Computed values

Compound & Space group & Functional & Remark & Result \\
\hline
InO8P2Ta & P2_1/c, No. 14 & r²SCAN & - & magnetic moment 0.00 μB/formula unit \\
Cu3AlS4 & P-43m & r²SCAN & - & magnetic moment per formula unit 0.00 μB \\
CsNSe2V2 & P4/mmm, No. 123 & r2SCAN+rVV10 & - & total magnetic moment 0.00 μB per formula unit \\
BaO6Pa2 & P4/mmm, No. 123 & GGA-PBEsol & - & net moment per formula unit 0.00 μB \\
BiMgZr & P4/nmm, No. 129 & GGA-PBE & - & magnetic moment per formula unit 0.00 μB \\
α-ZnP2O6 & C2/c & r2SCANh & - & net moment per formula unit 0.00 μB \\
plutonium monoboride & I4/mmm, No. 139 & GGA-PBE & - & magnetic moment per formula unit 0.00 μB \\
Al4CoFeY2 & Amm2, No. 38 & r²SCAN & - & magnetic moment 0.00 μB/formula unit \\
K2PdSe4Sn & I4/mcm, No. 140 & r²SCAN & - & net magnetic moment 0.00 μB per formula unit \\
F2N2Y2Zr & R-3m, No. 166 & r2SCAN+D4 & - & magnetic moment per formula unit 0.00 μB \\
O3-type NaCrS2 & R-3m & r²SCAN & - & total magnetic moment per formula unit 3.0 μB \\
Co2Pu & Fd-3m, No. 227 & DFT-LDA & doubtful & total spin moment 3.42 μB/formula unit \\
MoPF & P-6m2 & DFT-LDA & - & total magnetic moment per formula unit 0.13 μB \\
AuNaTe & P6_3/mmc, No. 194 & r2SCAN+rVV10 & - & net magnetic moment 0.00 μB per formula unit \\
Ga2Se5 & C2/c, No. 15 & HSE06+D3 & - & net moment m per formula unit 0.00 μB \\
silver periodate & I4_1/a, No. 88 & r2SCAN+D4 & - & total magnetic moment per formula unit 0.00 μB \\